With r2SCAN+rVV10 with HSE06 band edges, we obtain for the selenium self-interstitial (Se(i)) in Cd2ZnSe3 in Imm2, No. 44 (at the chemical potential limit most favorable to the defect) a formation energy with Fermi level at valence band top (charge +2) of 1.33 eV, a formation energy with Fermi level at valence band top (charge +1) of 1.40 eV, a formation energy with Fermi level at valence band top (charge 0) of 1.65 eV and a formation energy with Fermi level at valence band top (charge -1) of 4.09 eV.

Calculations on Ba3Tb2IrO9 in P-3m1, No. 164 with r2SCAN shifted to the HSE06 gap (remark: 4f levels left out) yield a calculated onset above band gap of 0.25 eV, an onset of direct absorption at 10 per μm of 2.27 eV, a direct absorption at 589 nm of 0.28 per μm and an efficiency of an ideal solar cell 0.5 μm thick by direct absorption of 17.4 %.

With DD-r2SCANH with spin-orbit coupling, we obtain for CaAgVO4 in Pnma, No. 62 a calculated band gap of 4.71 eV.

With r2SCAN+rVV10, we obtain for Na2OsCl6 in R-3, No. 148 a lattice constant a of 6.672 Å, a density of 3.533 g/cm³, a mean distance to the nearest neighbour of 2.438 Å, a shortest distance from Os to its first shell of neighbours of 2.344 Å and a longest distance from Os to its first shell of neighbours of 2.344 Å.

Calculations on the (100) LiCaBi surface in Pnma, No. 62 (7.7 Å thick) with HSE12s yield a calculated band gap of 0.94 eV.

With r2SCAN+rVV10, we obtain for HgZn2Be7Te10 in C2, No. 5 a lattice thermal conductivity in its best direction at 300 K by the Boltzmann equation in r2SCAN of 7.35 W/(m K).

Calculations on the (010) Mg2GaVN4 surface in Pmn2_1, No. 31 (outermost layer Mg2N2, subsurface GaVN, from the bulk band edges) with DFT-HSE06 yield a surface ionization energy of 5.34 eV.

With r2SCAN+rVV10, we obtain for C17H16N2 in P-1, No. 2 an elastic constant (C11) of 20.2 GPa, an elastic constant (C12) of 7.1 GPa, an elastic constant (C13) of 8.6 GPa, an elastic constant (C22) of 18.8 GPa, an elastic constant (C23) of 6.1 GPa and an elastic constant (C33) of 24.2 GPa.

Calculations on the (110) MgRhCuSn surface in F-43m, No. 216 (4.4 Å thick) with vdW-DF-cx (remark: doubtful) yield a density of states within about 0.2 eV of the Fermi level of 0.587 states/eV per atom.

Calculations on cubic Mn3Ga in Fm-3m, No. 225 with OFR2 yield a volume of 12.0 Å³/atom.

Calculations on an antimony atom occupying a tellurium lattice site (Sb(Te)) in PtSnTe in Pca2_1, No. 29 with DFT-HSE06 yield a transition level above valence band (0/-1) of 0.00 eV and a transition level below conduction band (0/-1) of 0.17 eV.

With r2SCAN + spin-orbit coupling, we obtain for ferroelectric lead bismuth niobate a valence spin splitting of 0.00 meV, a conduction spin splitting of 62 meV and a conduction spin splitting coefficient α of 0.46 eV Å.

Calculations on the (010) SrSnS2 surface in P2_1/c, No. 14 (outermost layer SrSnS, subsurface S) with r2SCAN+rVV10 yield an outer atoms move out from slab middle (Sn) of -0.03 Å, an outer atoms move out from slab middle (Sr) of -0.06 Å and an outer atoms move out from slab middle (S) of -0.01 Å.

With DFT-r2SCAN, we obtain for Sr3Ga3Ge2TaO14 in P321, No. 150 (temp. 600 K) a lattice thermal conductivity within one 100 nm grain (a) of 1.0 W/(m K), a lattice thermal conductivity within one 100 nm grain (b) of 1.0 W/(m K) and a lattice thermal conductivity within one 100 nm grain (c) of 1.2 W/(m K).

Calculations on C18H12FeN5O3 in P2_1, No. 4 with r2SCAN+rVV10 yield a mean Bader charge (Fe) of 1.33 e, a mean Bader charge (C) of 0.32 e, a mean Bader charge (O) of -0.97 e, a mean Bader charge (N) of -1.04 e and a mean Bader charge (H) of 0.09 e.

Calculations on HfTeSe in P3m1, No. 156 with DFT-HSE06 yield a calculated least direct gap of 1.32 eV and a calculated band gap with spin-orbit coupling of 0.00 eV.

Calculations on KCaSbI6 in P312 with r2SCAN+rVV10 yield a band centre from the valence band top (filled shells, I 5p) of -1.33 eV.

With DFT-r2SCAN, we obtain for La2NiPdN in P4/mmm, No. 123 a colour CIELAB (L*) of 76, a colour CIELAB (a*) of -1, a colour CIELAB (b*) of 5 and a colour CIELAB (C*) of 6.

With DFT-r2SCAN, we obtain for V2CrSi in Ama2, No. 40 a plasma frequency of 1.97 eV, a rms Fermi velocity of 2.11 ×10⁵ m/s, a resistivity times mean free path of 28.2 ×10⁻¹⁶ Ω m², a lowest plasma frequency of 1.92 eV, a highest plasma frequency of 2.03 eV and a resistivity times mean free path along best axis of 26.5 ×10⁻¹⁶ Ω m².

With r2SCAN+rVV10, we obtain for Tl3AsS4 in Pnma a nearest neighbours (As–S) of 2.17 Å and a nearest neighbours (Tl–S) of 3.05 Å.

Calculations on CuMgCrTe3 in P2_1/m, No. 11 with r2SCAN+rVV10 yield a calculated band gap of 0.00 eV.

With r2SCAN+rVV10, we obtain for a trigonal Ni2In3(10-10)/orthorhombic Ni3B(010) stack a work of separation of 4.28 J/m², a shortest distance across of 2.31 Å and a contact potential of -0.05 eV.

Calculations on Amm2 BaTiO3(100) on P42/nmc HfO2(001) with r2SCAN+rVV10 with HSE06 band edges yield a valence offset (film less substrate) of 0.81 eV and a conduction offset (film less substrate) of -1.98 eV.

Calculations on Zr2CuAu3Al2 in P3m1 with DFT-r2SCAN yield a colour CIELAB (L*) of 76, a colour CIELAB (a*) of 0.00, a colour CIELAB (b*) of 0.00 and a colour CIELAB (C*) of 0.00.